First-principles data

Compound & Space group & System & Theory & Remark & net spin moment [μB per atom] & experiment \\
\hline
PrTb3 & No. 194 & - & r²SCAN & 4f moments left out; the magnetic order is undecided & 0.00 & - \\
GdPdBi & No. 216 & - & BEEF-vdW & in its own antiferromagnetic order & 0.00 & - \\
MoBO4 & No. 82 & - & OFR2 & - & 0.17 & - \\
Mg2TaN3 & No. 63 & - & r²SCAN & - & 0.00 & - \\
LiFeF4 & Cmmm & +1.6% uniaxial strain along [100] & WC & - & 0.00 & - \\
Bi8ScIn3Nb4O28 & No. 10 & - & HSE & - & 0.00 & - \\
Cr2V4Se9 & No. 15 & - & r²SCAN & - & 0.93 & - \\
Rb2LiUSe4 & No. 10 & - & r²SCAN+rVV10 & - & 0.00 & - \\
FeB & No. 62 & - & GGA-PBEsol & - & 0.55 & saturation moment per atom = 0.56 μB (extrapolated to 0 K) \\
RuFeCoGa & P-42m & - & r²SCAN & - & 1.18 & - \\
MnGeTeO6 & P-31c & - & r²SCAN+U & - & 0.00 & - \\
Zr2CrSi2 & No. 127 & - & r²SCAN & - & 0.00 & - \\
CoN2 & No. 14 & lattice parameters set to IrN2 values & HSE & - & 0.39 & - \\
CsRbInSb2 & No. 62 & - & r²SCAN+rVV10 & - & 0.00 & - \\
La2MnO2 & No. 139 & - & HSE & not the ground state & 0.94 & - \\
W2Co3Ni3(10-10) slab & No. 155 & film thickness 3.9 Å & GGA-PBEsol & - & 0.32 & - \\
CeIr3 & No. 166 & - & r²SCAN & - & 0.02 & - \\
Ga2VO4 & No. 74 & - & r²SCAN+U & - & 0.00 & - \\
orthorhombic V2O5 & No. 59 & - & r²SCAN+U+rVV10 & - & 0.00 & - \\
PbCu2O2 & No. 15 & - & r²SCAN & - & 0.00 & - \\
La2MgZn2 & No. 127 & - & r²SCAN & - & 0.26 & - \\
GaRuO4 & No. 14 & - & r²SCAN & - & 0.00 & - \\
MnFe3Ni12 & No. 123 & under uniaxial strain of +0.5% in the [110] direction & r²SCAN & - & 1.35 & - \\
double perovskite Ca2FeWO6 & P21/c & - & r²SCAN+U & - & 0.00 & - \\